Computed values

La2WO6 (P212121), temp. 600 K
functional: r2SCAN meta-GGA
median MFP of heat-carrying phonons: 16 nm
median heat-carrier speed: 2.2 km/s
median relaxation time of heat-carrying phonons: 6.2 ps